tetragonal LaCu2Ga2 (I4/mmm, #139) | DFT (LDA) | cell volume V 174.7 Å³ | number of atoms in the cell 10
trigonal SrBiAsS6 (P312, #149) | r2SCAN+D3(BJ) | unit cell volume (9 atoms) 228.3 Å³
orthorhombic W2Mo2RuRhCo10 (Imm2, #44) | PET-OMat-S (machine-learned potential) | cell volume V 385.0 Å³ | number of formula units Z 2 | volume per atom 12.03 Å³
cubic Te (tellurium) (Pm-3m, #221) | DFT (LDA) | unit cell volume (1 atom) 31.41 Å³
monoclinic Ag8Cd3Ge4TaTe12Se4 (Cm, #8) | r2SCAN+rVV10 | unit cell volume (Z = 2) 1944 Å³ | volume per atom 30.38 Å³
K2BeSiO4 (I-4) | DFT (r2SCAN) | cell volume 199.7 Å³ | number of atoms in the cell 16
rhombohedral CrTiCAs (R3m, #160) | DFT (PBEsol) | unit-cell volume (hexagonal axes, 12 atoms) 144.3 Å³
InGaSb2 (P3m1) | DFT (PBEsol) | unit-cell volume 126.3 Å³ | number of atoms in the cell 4
NaAgHgSiTe4 (I-4) | DFT (PBEsol) | unit cell volume (Z = 2) 518.1 Å³ | volume per atom 32.38 Å³
Sb2AlNAs2 (P-3m1) | OFR2 | unit-cell volume 112.6 Å³ | number of formula units Z 1
Cs2RbRhO6 (Fm-3m) | DFT (LDA) | unit cell volume (40 atoms) 704.4 Å³
CaMnAgP (P4/nmm) | DFT (r2SCAN) | unit cell volume 160.1 Å³ | number of formula units Z 2
ZnZr3N4 (I4/mmm) | hybrid DFT (HSE06) | cell volume V 184.9 Å³ | number of formula units Z 2 | volume per atom 11.56 Å³
rhombohedral Ru4Co3 (R-3m, #166) | DFT (PBEsol) | unit cell volume (hexagonal axes, Z = 3) 255.0 Å³ | volume per atom 12.14 Å³
Ta2BeB (P21/m) | DFT (r2SCAN) | cell volume V (8 atoms) 96.00 Å³ | volume per atom 12.00 Å³
Ti2HfCN2 (I4/mmm) | DFT (r2SCAN) | cell volume V 126.7 Å³ | number of atoms in the cell 12
hexagonal CuIn2SnO6 (P-6m2, #187) | DFT (r2SCAN) | volume of the unit cell (10 atoms) 125.5 Å³
hexagonal Zr3GaC2 (P63/mmc, #194) | DFT (r2SCAN) | volume of the conventional unit cell 188.6 Å³ | number of atoms in the cell 12
Co2Al2Cu3 (I4mm) | PET-OMat-S (machine-learned potential) | unit-cell volume (Z = 2) 167.4 Å³
trigonal SrZn2N2 (P-3m1, #164) | DFT (PBEsol) | conventional cell volume (Z = 1) 66.25 Å³ | volume per atom 13.25 Å³
NbV2Al3 (C2/m) | optB88-vdW | cell volume V (Z = 2) 181.6 Å³ | volume per atom 15.13 Å³
pyrite-type osmium diselenide | DFT (PBEsol) | unit cell volume 209.9 Å³ | number of atoms in the cell 12
hexagonal Lu3O8 (P-62m, #189) | DFT (PBEsol) | volume of the conventional unit cell 152.8 Å³ | number of atoms in the cell 11
hexagonal Mn3Ga (P63/mmc, #194) | r2SCAN+rVV10 (remark: doubtful) | volume of the unit cell (Z = 2) 113.1 Å³